Computed values

With r2SCAN+rVV10, we obtain for intermetallic Ba2PtBi3 (space group Fmmm, no. 69) a CIE L* of 73, an a* coordinate in CIELAB color space of -4, a colour coordinate b* of 2 and a chroma in the CIE L*a*b* colour space of 4.
Calculations on the yttrium molybdenum nitride YMoN2 (space group Pnma, no. 62) with r2SCAN yield a formation energy from the elements of -1.31 eV per atom.